Calculated properties

Compound & Space group & Functional & Result \\
\hline
monoclinic MnTi2Se2S2 & C2/m & DFT-r2SCAN & elastic constant C44 39.5 GPa; elastic constant C55 33.6 GPa; elastic constant C66 46.2 GPa; elastic constant C15 -1.9 GPa; elastic constant C25 -1.9 GPa; elastic constant C35 -8.5 GPa \\
monoclinic Sb4O5F2 & P21/c & r2SCAN+rVV10 & elastic constant C44 37.4 GPa; elastic constant C55 24.0 GPa; elastic constant C66 1.9 GPa; elastic constant C15 2.3 GPa; elastic constant C25 3.8 GPa; elastic constant C35 -6.6 GPa \\
triclinic C20H12N2O2 & P-1 & r2SCAN+rVV10 & elastic constant C44 4.2 GPa; elastic constant C55 8.6 GPa; elastic constant C66 9.6 GPa; elastic constant C14 -0.4 GPa; elastic constant C15 1.1 GPa; elastic constant C16 -0.3 GPa \\
orthorhombic LaYNiCu & Amm2 & DFT-r2SCAN & elastic constant C11 92.6 GPa; elastic constant C12 48.1 GPa; elastic constant C13 54.6 GPa; elastic constant C22 82.9 GPa; elastic constant C23 48.6 GPa; elastic constant C33 70.3 GPa \\
monoclinic Ba4Pt & P2/m & r2SCAN+rVV10 & elastic constant C11 22.7 GPa; elastic constant C12 6.9 GPa; elastic constant C13 3.0 GPa; elastic constant C22 28.1 GPa; elastic constant C23 9.3 GPa; elastic constant C33 19.6 GPa \\
monoclinic Ag2Ni3F8 & C2/m & r2SCAN+U & elastic constant C46 0.1 GPa \\
triclinic Zn6Ga2Al & P-1 & DFT-r2SCAN & elastic constant C44 44.0 GPa; elastic constant C55 14.0 GPa; elastic constant C66 43.3 GPa; elastic constant C14 18.4 GPa; elastic constant C15 -1.0 GPa; elastic constant C16 0.7 GPa \\
orthorhombic bromine monochloride & Cmcm & r2SCAN+rVV10 & elastic constant C44 12.3 GPa; elastic constant C55 7.4 GPa; elastic constant C66 5.9 GPa \\
trigonal PdAu2Sb6 & P-31m & r2SCAN+rVV10 & elastic constant C11 130 GPa; elastic constant C12 64.0 GPa; elastic constant C13 65.0 GPa; elastic constant C33 103 GPa; elastic constant C44 41.0 GPa; elastic constant C15 -8.6 GPa \\
beta-Ca2SiO4 & P21/c & DFT-r2SCAN & elastic constant C46 -6.1 GPa \\
monoclinic Ba2VO4 & P21/c & r2SCAN+U & elastic constant C44 30.1 GPa; elastic constant C55 32.2 GPa; elastic constant C66 36.0 GPa; elastic constant C15 -14.5 GPa; elastic constant C25 -3.1 GPa; elastic constant C35 -1.3 GPa \\
trigonal SrMgAu2Ga2 & P-3m1 & DFT-r2SCAN & elastic constant C11 151 GPa; elastic constant C12 70.9 GPa; elastic constant C13 29.7 GPa; elastic constant C33 101 GPa; elastic constant C44 24.7 GPa; elastic constant C14 4.7 GPa \\